DFT results

Calculations on MgPd4Pt3 (C2/m) with r2SCAN meta-GGA yield an absorption of a small sphere in water (400 to 700 nm) of 15 μm²/μm³ and an absorption of a small sphere in water (700 to 1350 nm) of 3.1 μm²/μm³.

With r2SCAN meta-GGA, we obtain for InSnF6 (Fm-3m) an absorption of a small sphere in water (400 to 700 nm) of 16 μm²/μm³ and an absorption of a small sphere in water (700 to 1350 nm) of 38 μm²/μm³.

With r²SCAN+U, we obtain for NiAuO2 (P63/mmc) an absorption of a small sphere in water (400 to 700 nm) of 15 μm²/μm³ and an absorption of a small sphere in water (700 to 1350 nm) of 23 μm²/μm³.

With r2SCAN meta-GGA, we obtain for Sr2Rh4InGa3 (P-4m2) an absorption of a small sphere in water (400 to 700 nm) of 23 μm²/μm³ and an absorption of a small sphere in water (700 to 1350 nm) of 5.1 μm²/μm³.

Calculations on TaCu2Zn (P4mm) with r2SCAN meta-GGA yield an absorption of a small sphere in water (400 to 700 nm) of 19 μm²/μm³ and an absorption of a small sphere in water (700 to 1350 nm) of 4.7 μm²/μm³.

With r2SCAN meta-GGA, we obtain for SrFe3Si2 (P63/mmc) an absorption of a small sphere in water (400 to 700 nm) of 22 μm²/μm³ and an absorption of a small sphere in water (700 to 1350 nm) of 5.8 μm²/μm³.

Calculations on Ti5Au2C3 (R-3m) with r2SCAN meta-GGA yield an absorption of a small sphere in water (400 to 700 nm) of 15 μm²/μm³ and an absorption of a small sphere in water (700 to 1350 nm) of 5.4 μm²/μm³.

Calculations on Ba2Ga5Sn3 (P-4m2) with r2SCAN meta-GGA yield an absorption of a small sphere in water (400 to 700 nm) of 11 μm²/μm³ and an absorption of a small sphere in water (700 to 1350 nm) of 4.4 μm²/μm³.

With r2SCAN meta-GGA, we obtain for ScNiGa (C2/m) an absorption of a small sphere in water (400 to 700 nm) of 18 μm²/μm³ and an absorption of a small sphere in water (700 to 1350 nm) of 6.0 μm²/μm³.

With r2SCAN meta-GGA, we obtain for Ti3NbSn2 (Cmmm) an absorption of a small sphere in water (400 to 700 nm) of 14 μm²/μm³ and an absorption of a small sphere in water (700 to 1350 nm) of 4.3 μm²/μm³.

With r2SCAN meta-GGA, we obtain for Hf3Ga3Al2 (Cmcm) an absorption of a small sphere in water (400 to 700 nm) of 12 μm²/μm³ and an absorption of a small sphere in water (700 to 1350 nm) of 4.7 μm²/μm³.

Calculations on LaPd4P2 (P42/mnm) with r2SCAN meta-GGA yield an absorption of a small sphere in water (400 to 700 nm) of 19 μm²/μm³ and an absorption of a small sphere in water (700 to 1350 nm) of 6.2 μm²/μm³.

With r2SCAN meta-GGA, we obtain for HfZr2CoCu2Al3 (Amm2) an absorption of a small sphere in water (400 to 700 nm) of 14 μm²/μm³ and an absorption of a small sphere in water (700 to 1350 nm) of 5.1 μm²/μm³.

With r2SCAN meta-GGA, we obtain for MgAu6Al5 (Cmmm) an absorption of a small sphere in water (400 to 700 nm) of 7.1 μm²/μm³ and an absorption of a small sphere in water (700 to 1350 nm) of 1.8 μm²/μm³.

With r2SCAN meta-GGA, we obtain for LaIr2SnAs (P4/nmm) an absorption of a small sphere in water (400 to 700 nm) of 15 μm²/μm³ and an absorption of a small sphere in water (700 to 1350 nm) of 6.3 μm²/μm³.

Calculations on Ca2TiIr4Ge3 (P-4m2) with r2SCAN meta-GGA yield an absorption of a small sphere in water (400 to 700 nm) of 13 μm²/μm³ and an absorption of a small sphere in water (700 to 1350 nm) of 5.1 μm²/μm³.